Simulation summary

With r2SCAN+rVV10 with HSE06 band edges, we obtain for a selenium-on-boron antisite defect in Tl3BSe3 (P2_1/m) (under the most favorable growth conditions for the defect) an E_f(q = +1, EF = E_VBM) of 0.68 eV, an E_f(q = 0, EF = E_VBM) of 1.27 eV and an E_f(q = -1, EF = E_VBM) of 1.53 eV.

Calculations on InAl2PAs2 (Immm) (with the lattice vectors of GaAl2PAs2) with DFT (PBEsol) yield a lowest Γ-point phonon frequency excluding acoustic modes (imaginary reported as negative) of 83.67 cm⁻¹.